DFT results

With r2SCAN+rVV10, we obtain for Cl<sub>6</sub>GaNaPa in P-31c a volume of the unit cell (18 atoms) of 527.6 Å³.

Calculations on Li7Mn16O32 in P1 with r2SCAN+U yield a volume of the unit cell (55 atoms) of 561.0 Å³.

Calculations on BiCrPd<sub>5</sub> in P4/mmm with DFT (r2SCAN) yield a volume of the unit cell (Z = 1) of 120.6 Å³.

Calculations on KNiRuO4 in P-1 with r2SCAN+U yield a unit cell volume of 195.7 Å³ and a number of formula units Z of 2.

Calculations on W6Mo in I4/mmm with PET-MAD-S 1.6 (machine-learned potential) yield a volume of the unit cell (14 atoms) of 222.9 Å³.

With r2SCAN+U, we obtain for NiO<sub>9</sub>Pu<sub>2</sub>Rb<sub>3</sub> in P-3m1 a unit-cell volume (15 atoms) of 217.8 Å³.

Calculations on cubic H<sub>2</sub>La with optB88-vdW yield a unit cell volume of 180.4 Å³ and a number of formula units Z of 4.

With hybrid DFT (HSE06), we obtain for CdCu<sub>2</sub>GeTe<sub>4</sub> in I-42m a cell volume of 462.4 Å³, a number of atoms in the cell of 16 and a volume per atom of 28.90 Å³.

Calculations on GdVO4 in I41/amd with PBE+D3 yield a unit cell volume of 330.7 Å³ and a number of formula units Z of 4.

With vdW-DF-C09, we obtain for Mg<sub>3</sub>Se<sub>2</sub>Te in I-4m2 a volume of the conventional unit cell (12 atoms) of 347.9 Å³.

With non-SCC DFTB (tight binding), we obtain for SiO2 in P6322 a volume of the unit cell (12 atoms) of 176.8 Å³ and a volume per atom of 14.73 Å³.

Calculations on B<sub>6</sub>Co<sub>20</sub>Ta<sub>3</sub> in Fm-3m with DFT (r2SCAN) yield a unit-cell volume of 1162 Å³ and a number of atoms in the cell of 116.

With DFT (r2SCAN), we obtain for CSnTaZr in P3m1 a unit cell volume of 268.5 Å³, a number of atoms in the cell of 16 and a volume per atom of 16.78 Å³.

With DFT (r2SCAN), we obtain for NaBaLaWO6 in F-43m a volume of the conventional unit cell (40 atoms) of 629.0 Å³.

With DFT (PBEsol), we obtain for AlGa<sub>3</sub>Ni<sub>2</sub>Y<sub>2</sub> in Cm a unit cell volume (16 atoms) of 269.9 Å³.

With LDA+U, we obtain for Sr3SnTi2O9 in Cmmm a unit-cell volume of 366.9 Å³ and a number of formula units Z of 2.